DFT results

PET-OMat-S (machine-learned potential) predicts that tetragonal Zr5TiZn2In4 (I4/mmm) has a unit cell volume of 492.9 Å³ and a number of atoms in the cell of 24.